Simulation summary

AlCo4Si3 (space group Im-3m, No. 229)
functional: DFT-r2SCAN
unit-cell volume (16 atoms): 169.8 Å³
volume per atom: 10.61 Å³